{"formula": "In₂SbSe(110) surface", "sg": "P4/mmm", "case": "5.9 Å film", "xc": "hybrid DFT (HSE06)", "remark": "doubtful: it includes the strain energy of another functional's geometry", "surface energy per unit area [J/m^2]": 0.19}
{"formula": "R3m BaTiO3(11-20) on Fm-3m Mg2Ge(111)", "xc": "r2SCAN+rVV10", "W_sep [J/m^2]": 0.99, "minimum interfacial distance [Å]": 1.93, "potential step due to the interface dipole [eV]": 0.32}
{"formula": "Sn₅F₁₂", "sg": "P2₁/c", "xc": "r2SCAN+SOC", "bandgap (r2SCAN, SOC included) [eV]": 3.89}
{"formula": "monolayer BiOCl on Ti(10-11)", "xc": "r2SCAN+rVV10 with HSE06 band edges", "remark": "the sheet didn't stay whole; this method failed a lab check: a barrier's change between two contacts, against spectra", "p-type SBH [eV]": 2.751}
{"formula": "SiO₂(100) (P4₁2₁2)/tetragonal ZnP₂(001) interface, coincidence cell 2", "xc": "r2SCAN+rVV10", "minimum interfacial distance [Å]": 1.85}
{"formula": "non-crystalline La₂Si₂O₇", "case": "point defect Cᵢ, mean over sites", "xc": "hybrid DFT (HSE06)", "remark": "this method failed its lab check; a learned potential made the glass", "effective correlation energy U for charge state +3 [eV]": -2.13, "effective correlation energy U for charge state +2 [eV]": 2.33, "effective correlation energy U for charge state +1 [eV]": -0.20, "effective correlation energy U for charge state 0 [eV]": 0.06, "effective correlation energy U for charge state -1 [eV]": 0.34, "effective correlation energy U for charge state -2 [eV]": 0.41}
{"formula": "GaZn₂AuSr", "sg": "Imm2", "xc": "DFT (r2SCAN)", "volume-normalized absorption cross section of a small nanosphere in water (400–700 nm) [μm²/μm³]": 24, "volume-normalized absorption cross section of a small nanosphere in water (700–1350 nm) [μm²/μm³]": 4.2}
{"formula": "CeSCl", "sg": "Pbca", "xc": "hybrid DFT (HSE06)", "theoretical band-gap energy [eV]": 3.10}
{"formula": "P42/mnm FeF2(001) on P213 FeSi(100)", "xc": "r2SCAN+rVV10 with HSE06 band edges", "valence-band offset (FeF₂ minus FeSi) [eV]": -0.90, "conduction-band offset (FeF₂ minus FeSi) [eV]": 1.35}
{"formula": "CuLaGe₃", "sg": "I4mm", "xc": "PET-OMat-S (machine-learned potential)", "lowest zone-centre optic mode frequency (negative when imaginary) [cm-1]": 75.19}
{"formula": "AlZn₂CuSe₄", "sg": "I4̄2m", "xc": "DFT (r2SCAN)", "rms atomic displacement of copper per Cartesian direction at 298 K [Å]": 0.128, "rms atomic displacement of zinc per Cartesian direction at 298 K [Å]": 0.111, "rms atomic displacement of aluminum per Cartesian direction at 298 K [Å]": 0.096, "rms atomic displacement of selenium per Cartesian direction at 298 K [Å]": 0.094}
{"formula": "Al₈NiCu₃", "sg": "Pm3̄m", "xc": "hybrid DFT (HSE06)", "theoretical band-gap energy [eV]": 0.00}
{"formula": "Ga₇AuCa₂", "sg": "P4̄m2", "xc": "DFT (r2SCAN)", "reflectivity (450 nm) [%]": 62, "reflectivity (550 nm) [%]": 60, "reflectivity (633 nm) [%]": 59, "reflectivity (650 nm) [%]": 59}
{"formula": "Sr₂SiF₈", "sg": "C2/m", "case": "+3% uniaxial strain along [001], other dimensions held", "xc": "hybrid DFT (HSE06)", "theoretical band-gap energy [eV]": 8.73}
{"formula": "Al2TeS2", "sg": "I41md", "case": "holes", "xc": "r2SCAN+SOC", "peak relaxation-time-normalized power factor at 300 K [×10¹⁰ W/(m K² s)]": 14, "peak relaxation-time-normalized power factor at 600 K [×10¹⁰ W/(m K² s)]": 18, "peak relaxation-time-normalized power factor at 900 K [×10¹⁰ W/(m K² s)]": 20}
{"formula": "IrCa₂O₃", "sg": "Immm", "xc": "DFT (r2SCAN)", "G-modulus [GPa]": 63, "Young's modulus E [GPa]": 162}
{"formula": "W₃Nb₄", "sg": "P1", "xc": "DFT (r2SCAN)", "a [Å]": 3.221, "lattice constant b [Å]": 5.382, "unit-cell parameter c [Å]": 7.247}
{"formula": "AlIn₂P₃", "sg": "P3m1", "xc": "DFT (PBEsol)", "lowest zone-centre optic mode frequency (negative when imaginary) [cm-1]": 48.95, "mean κ_lat (T = 300 K) [W/(m·K)]": 30.55, "in-plane (⊥ c) lattice thermal conductivity at 300 K [W/(m·K)]": 33.24, "lattice thermal conductivity in the c direction at 300 K [W/(m·K)]": 25.16, "isotropic average of the lattice thermal conductivity tensor at 300 K in the absence of isotopic disorder [W/(m·K)]": 30.64}
{"formula": "CS₂", "sg": "Pnma", "xc": "HSE06+D3", "lowest zone-centre optic mode frequency (negative when imaginary) [cm-1]": 22.94}
{"formula": "Hf4SnSiC2", "sg": "P-6m2", "xc": "DFT (r2SCAN)", "reflectivity (450 nm) [%]": 49, "reflectivity (550 nm) [%]": 47, "reflectivity (633 nm) [%]": 48, "reflectivity (650 nm) [%]": 49}
{"formula": "β-V₂Mg₂O₇", "case": "point defect Va_O, site 2i at 0.32 0.26 0.23", "xc": "r2SCAN with HSE06 band edges", "remark": "further charges may be stable", "no-phonon line energy for hole trapping by the defect in charge state +1 [eV]": 2.71, "structural relaxation energy after a defect of charge +1 captures a hole [eV]": 0.95, "average phonon energy ⟨ħω⟩ for hole trapping at a defect of charge +1 [meV]": 87, "lower bound on the electron–phonon coupling strength (Huang–Rhys S) for hole capture at defect charge +1": 10.9, "classical NMP hole-capture barrier (initial charge state +1) [eV]": 0.81, "peak emission energy E_em for hole capture at charge +1 (if radiative) [eV]": 1.76}
{"formula": "Cu7Ag2", "sg": "P-31m", "xc": "rSCAN", "remark": "doubtful: it includes the strain energy of another functional's geometry", "formation energy per atom [eV atom⁻¹]": 0.10}
{"formula": "CoMnSb", "sg": "P6₃/mmc", "case": "no spin", "xc": "DFT (r2SCAN)", "formation energy per atom [eV atom⁻¹]": 0.55}
{"formula": "Hg₃Li₅", "sg": "Cmmm", "xc": "DFT (r2SCAN)", "reflectivity (450 nm) [%]": 86, "reflectivity (550 nm) [%]": 85, "reflectivity (633 nm) [%]": 83, "reflectivity (650 nm) [%]": 83}
{"formula": "Tl3AsSe3", "sg": "R3m", "xc": "DFT (PBEsol)", "a [Å]": 9.780, "unit-cell parameter c [Å]": 7.054, "ρ [g/cc]": 7.886, "avg. NN distance r_NN [Å]": 2.715, "measured": "a = 9.87, c = 7.094 Å (single crystal), density = 7.83 g/cm³"}
{"formula": "V₂InO₆", "sg": "C2", "xc": "r2SCAN+U", "theoretical band-gap energy [eV]": 0.67}
{"formula": "Ta₄MnBa₃O₁₅", "sg": "P4/mbm", "xc": "hybrid DFT (HSE06)", "size of the largest magnetic moment inside any manganese atomic sphere [μB]": 2.58}
{"formula": "Na3AsS3", "sg": "P213", "case": "Mg on Na's site, site 4a at 0.82 0.82 0.82", "xc": "r2SCAN with HSE06 band edges", "remark": "further charges may be stable", "emission linewidth at 300 K for hole capture by the -1 charge state [eV]": 0.46}
{"formula": "In3AlSb4", "sg": "Pm", "case": "neutral Al vacancy, 32-atom cell", "xc": "DFT (r2SCAN)", "average outward relaxation of the first-neighbor shell around the defect [Å]": -0.271, "maximum change in position of a host atom [Å]": 0.421}
{"formula": "SnPt₅Sc₆", "sg": "P2/m", "xc": "DFT (r2SCAN)", "ρ [g/cc]": 10.2}
{"formula": "C16H12ClFN2", "sg": "P-1", "xc": "r2SCAN+rVV10", "m_e* [m0]": 5.50}
{"formula": "In₃CuP₂Te₂", "sg": "P4̄m2", "case": "point defect C_P", "xc": "r2SCAN+rVV10 with HSE06 band edges", "(0/-1) charge transition level above the VBM [eV]": 0.04, "(0/-1) charge transition level below the CBM [eV]": 0.76}